Simulation summary

HfZr2Al (space group I4/mmm) was studied in GGA-PBEsol, where its product of resistivity and electron mean free path, averaged over directions equals 12.43 10⁻¹⁶ Ω m², its basal-plane resistivity scaling figure of merit (ρ0λ) equals 10.16 10⁻¹⁶ Ω m², its bulk resistivity × MFP, c direction equals 22.41 10⁻¹⁶ Ω m², its Poisson's ratio (Hill) equals 0.281, its vL (polycrystal) equals 4.763 km s⁻¹ and its polycrystalline transverse sound velocity equals 2.628 km s⁻¹. Hf2TaNi (space group P4/mmm) was studied in GGA-PBEsol, where its product of resistivity and electron mean free path, averaged over directions equals 9.873 10⁻¹⁶ Ω m², its basal-plane resistivity scaling figure of merit (ρ0λ) equals 8.055 10⁻¹⁶ Ω m², its bulk resistivity × MFP, c direction equals 18.00 10⁻¹⁶ Ω m², its Poisson's ratio (Hill) equals 0.365, its vL (polycrystal) equals 3.958 km s⁻¹ and its polycrystalline transverse sound velocity equals 1.827 km s⁻¹. TiNbCu2 (space group P4/mmm) was studied in GGA-PBEsol, where its product of resistivity and electron mean free path, averaged over directions equals 6.352 10⁻¹⁶ Ω m², its basal-plane resistivity scaling figure of merit (ρ0λ) equals 5.167 10⁻¹⁶ Ω m², its bulk resistivity × MFP, c direction equals 11.73 10⁻¹⁶ Ω m², its Poisson's ratio (Hill) equals 0.346, its vL (polycrystal) equals 5.430 km s⁻¹ and its polycrystalline transverse sound velocity equals 2.632 km s⁻¹.